DFT results

According to r²SCAN, ZnIn2Ga8 in P4/mmm, tetragonal has a 400–700 nm absorption cross section per volume of a sphere in water in the small-particle limit of 4.5 μm²/μm³ and a 700–1350 nm absorption cross section per volume of a sphere in water in the small-particle limit of 1.1 μm²/μm³.
According to r²SCAN, Fe3Co3Si2 in R3m, rhombohedral has a 400–700 nm absorption cross section per volume of a sphere in water in the small-particle limit of 13 μm²/μm³ and a 700–1350 nm absorption cross section per volume of a sphere in water in the small-particle limit of 6.9 μm²/μm³.
At the r²SCAN level, Sr2Mg5Zn4 in C2/m, monoclinic shows a 400–700 nm absorption cross section per volume of a sphere in water in the small-particle limit of 20 μm²/μm³ and a 700–1350 nm absorption cross section per volume of a sphere in water in the small-particle limit of 4.5 μm²/μm³.
At the r²SCAN level, Mg8Ag6In in R-3, rhombohedral shows a 400–700 nm absorption cross section per volume of a sphere in water in the small-particle limit of 19 μm²/μm³ and a 700–1350 nm absorption cross section per volume of a sphere in water in the small-particle limit of 3.7 μm²/μm³.
According to r²SCAN, MgSi in Pnma, orthorhombic has a 400–700 nm absorption cross section per volume of a sphere in water in the small-particle limit of 8.4 μm²/μm³ and a 700–1350 nm absorption cross section per volume of a sphere in water in the small-particle limit of 2.9 μm²/μm³.
At the r2SCAN+rVV10 level, Cu3Te4 in C2/m shows a 400–700 nm absorption cross section per volume of a sphere in water in the small-particle limit of 25 μm²/μm³ and a 700–1350 nm absorption cross section per volume of a sphere in water in the small-particle limit of 6.5 μm²/μm³.
According to r²SCAN, Pt4Cd3Al in P4/mmm, tetragonal has a 400–700 nm absorption cross section per volume of a sphere in water in the small-particle limit of 21 μm²/μm³ and a 700–1350 nm absorption cross section per volume of a sphere in water in the small-particle limit of 5.1 μm²/μm³.
According to r²SCAN, Sr2AuSi in P21/m, monoclinic has a 400–700 nm absorption cross section per volume of a sphere in water in the small-particle limit of 24 μm²/μm³ and a 700–1350 nm absorption cross section per volume of a sphere in water in the small-particle limit of 5.5 μm²/μm³.
According to r²SCAN, CaAg2Zn in Cmcm, orthorhombic has a 400–700 nm absorption cross section per volume of a sphere in water in the small-particle limit of 26 μm²/μm³ and a 700–1350 nm absorption cross section per volume of a sphere in water in the small-particle limit of 3.5 μm²/μm³.
According to r²SCAN, SrRh4Sb12 in Im-3, cubic has a 400–700 nm absorption cross section per volume of a sphere in water in the small-particle limit of 8.3 μm²/μm³ and a 700–1350 nm absorption cross section per volume of a sphere in water in the small-particle limit of 2.5 μm²/μm³.
At the r²SCAN level, Hf3ZrCo2 in Pmc21, orthorhombic shows a 400–700 nm absorption cross section per volume of a sphere in water in the small-particle limit of 10 μm²/μm³ and a 700–1350 nm absorption cross section per volume of a sphere in water in the small-particle limit of 4.3 μm²/μm³.
At the r2SCAN+rVV10 level, SbAs3 in R-3m, rhombohedral shows a 400–700 nm absorption cross section per volume of a sphere in water in the small-particle limit of 10 μm²/μm³ and a 700–1350 nm absorption cross section per volume of a sphere in water in the small-particle limit of 3.9 μm²/μm³.
According to r²SCAN, ScMnCoSi2 in I-4m2, tetragonal has a 400–700 nm absorption cross section per volume of a sphere in water in the small-particle limit of 15 μm²/μm³ and a 700–1350 nm absorption cross section per volume of a sphere in water in the small-particle limit of 5.6 μm²/μm³.
At the r²SCAN level, ZrRuPtZn in F-43m, cubic shows a 400–700 nm absorption cross section per volume of a sphere in water in the small-particle limit of 11 μm²/μm³ and a 700–1350 nm absorption cross section per volume of a sphere in water in the small-particle limit of 4.3 μm²/μm³.
According to r²SCAN, La3Ag2Ga in P4/mmm, tetragonal has a 400–700 nm absorption cross section per volume of a sphere in water in the small-particle limit of 22 μm²/μm³ and a 700–1350 nm absorption cross section per volume of a sphere in water in the small-particle limit of 5.1 μm²/μm³.
According to r²SCAN, NiPd2Pt in P4mm, tetragonal has a 400–700 nm absorption cross section per volume of a sphere in water in the small-particle limit of 15 μm²/μm³ and a 700–1350 nm absorption cross section per volume of a sphere in water in the small-particle limit of 2.6 μm²/μm³.
According to r²SCAN, Nb3VC2As2 in P3m1, trigonal has a 400–700 nm absorption cross section per volume of a sphere in water in the small-particle limit of 13 μm²/μm³ and a 700–1350 nm absorption cross section per volume of a sphere in water in the small-particle limit of 4.7 μm²/μm³.
At the r²SCAN level, La4AgGaO in Cmcm, orthorhombic shows a 400–700 nm absorption cross section per volume of a sphere in water in the small-particle limit of 22 μm²/μm³ and a 700–1350 nm absorption cross section per volume of a sphere in water in the small-particle limit of 5.2 μm²/μm³.
At the r²SCAN level, Sr2PtZn3 in Fmmm, orthorhombic shows a 400–700 nm absorption cross section per volume of a sphere in water in the small-particle limit of 30 μm²/μm³ and a 700–1350 nm absorption cross section per volume of a sphere in water in the small-particle limit of 8.8 μm²/μm³.
At the r²SCAN level, HoMo3B7 in Pnma, orthorhombic shows a 400–700 nm absorption cross section per volume of a sphere in water in the small-particle limit of 12 μm²/μm³ and a 700–1350 nm absorption cross section per volume of a sphere in water in the small-particle limit of 4.3 μm²/μm³.
At the r²SCAN level, CaAg3 in Pmmn, orthorhombic shows a 400–700 nm absorption cross section per volume of a sphere in water in the small-particle limit of 47 μm²/μm³ and a 700–1350 nm absorption cross section per volume of a sphere in water in the small-particle limit of 2.3 μm²/μm³.
At the r2SCAN+rVV10 level, Sr2GaSnN in P21/m, monoclinic shows a 400–700 nm absorption cross section per volume of a sphere in water in the small-particle limit of 13 μm²/μm³ and a 700–1350 nm absorption cross section per volume of a sphere in water in the small-particle limit of 3.3 μm²/μm³.
According to r²SCAN, Hf3Ni2Cu in Cmmm has a 400–700 nm absorption cross section per volume of a sphere in water in the small-particle limit of 21 μm²/μm³ and a 700–1350 nm absorption cross section per volume of a sphere in water in the small-particle limit of 6.7 μm²/μm³.
At the r²SCAN level, La2NiCu3Ga4 in P-4m2, tetragonal shows a 400–700 nm absorption cross section per volume of a sphere in water in the small-particle limit of 23 μm²/μm³ and a 700–1350 nm absorption cross section per volume of a sphere in water in the small-particle limit of 5.6 μm²/μm³.
According to r2SCAN+rVV10, Ca3Bi5 in I-4m2, tetragonal has a 400–700 nm absorption cross section per volume of a sphere in water in the small-particle limit of 16 μm²/μm³ and a 700–1350 nm absorption cross section per volume of a sphere in water in the small-particle limit of 3.4 μm²/μm³.
According to r²SCAN, YRh2In in Fm-3m, cubic has a 400–700 nm absorption cross section per volume of a sphere in water in the small-particle limit of 18 μm²/μm³ and a 700–1350 nm absorption cross section per volume of a sphere in water in the small-particle limit of 5.4 μm²/μm³.
According to r²SCAN, Ag4Zn in Immm has a 400–700 nm absorption cross section per volume of a sphere in water in the small-particle limit of 28 μm²/μm³ and a 700–1350 nm absorption cross section per volume of a sphere in water in the small-particle limit of 0.77 μm²/μm³.
According to r²SCAN, Nb2PdPt3 in Pmm2, orthorhombic has a 400–700 nm absorption cross section per volume of a sphere in water in the small-particle limit of 9.7 μm²/μm³ and a 700–1350 nm absorption cross section per volume of a sphere in water in the small-particle limit of 4.2 μm²/μm³.
According to r²SCAN, Sr2Ag7Al3 in P2/m, monoclinic has a 400–700 nm absorption cross section per volume of a sphere in water in the small-particle limit of 30 μm²/μm³ and a 700–1350 nm absorption cross section per volume of a sphere in water in the small-particle limit of 3.9 μm²/μm³.
According to r²SCAN, HfTi2V in P4/mmm, tetragonal has a 400–700 nm absorption cross section per volume of a sphere in water in the small-particle limit of 13 μm²/μm³ and a 700–1350 nm absorption cross section per volume of a sphere in water in the small-particle limit of 6.3 μm²/μm³.
At the r²SCAN level, Pd6Zn5Si in Immm, orthorhombic shows a 400–700 nm absorption cross section per volume of a sphere in water in the small-particle limit of 27 μm²/μm³ and a 700–1350 nm absorption cross section per volume of a sphere in water in the small-particle limit of 4.6 μm²/μm³.
According to r²SCAN, Y2PtAu3Al4 in P-4m2, tetragonal has a 400–700 nm absorption cross section per volume of a sphere in water in the small-particle limit of 25 μm²/μm³ and a 700–1350 nm absorption cross section per volume of a sphere in water in the small-particle limit of 5.4 μm²/μm³.